monoclinic LiOH·H2O in Pm / r2SCAN meta-GGA / volume of the unit cell (6 atoms) 45.18 Å³